Calculated properties

[r²SCAN+rVV10] WO3(N2O4) (Imm2): formation energy = -0.92 eV/atom
[HSE06 hybrid DFT] KLiMgS₂ (I4̄m2): theoretical least direct gap = 4.44 eV, theoretical band gap with spin-orbit coupling = 4.15 eV